We ran a learned potential, at 300 K with vibrations, on a structure that the potential relaxed and DFT didn't on Ho2GaGe2 [P4/mbm, no. 127] and found that its vibrationally corrected equilibrium volume at 300 K (machine learning interatomic potential) is 21.19 Å³ per atom.
We ran a learned potential, at 300 K with vibrations, on a structure that the potential relaxed and DFT didn't on Yb2InPb2 [Cmmm, no. 65] and found that its vibrationally corrected equilibrium volume at 300 K (machine learning interatomic potential) is 27.79 Å³ per atom.
We ran a learned potential, at 300 K with vibrations, on a structure that the potential relaxed and DFT didn't on MgIrAl [F-43m, no. 216] and found that its vibrationally corrected equilibrium volume at 300 K (machine learning interatomic potential) is 17.85 Å³ per atom.
When Pr2MgAg3Au4 [R-3m, no. 166] is calculated with a learned potential, at 300 K with vibrations, on a structure that the potential relaxed and DFT didn't, the vibrationally corrected equilibrium volume at 300 K (machine learning interatomic potential) is 20.97 Å³ per atom.
We ran a learned potential, at 300 K with vibrations, on a structure that the potential relaxed and DFT didn't on PrNi2As2 [I4/mmm] and found that its vibrationally corrected equilibrium volume at 300 K (machine learning interatomic potential) is 16.56 Å³ per atom.
We ran a learned potential, at 300 K with vibrations, on a structure that the potential relaxed and DFT didn't on LiNi4In [F-43m, no. 216] and found that its vibrationally corrected equilibrium volume at 300 K (machine learning interatomic potential) is 12.97 Å³ per atom.
We ran a learned potential, at 300 K with vibrations, on a structure that the potential relaxed and DFT didn't on Tb3HgTl2 [P4/mmm] and found that its vibrationally corrected equilibrium volume at 300 K (machine learning interatomic potential) is 26.09 Å³ per atom.
When Li4ZnP2 [R-3m] is calculated with a learned potential, at 300 K with vibrations, on a structure that the potential relaxed and DFT didn't, the vibrationally corrected equilibrium volume at 300 K (machine learning interatomic potential) is 14.51 Å³ per atom.
When Nd3LuN3 [Pm-3m, no. 221] is calculated with a learned potential, at 300 K with vibrations, on a structure that the potential relaxed and DFT didn't, the vibrationally corrected equilibrium volume at 300 K (machine learning interatomic potential) is 17.79 Å³ per atom.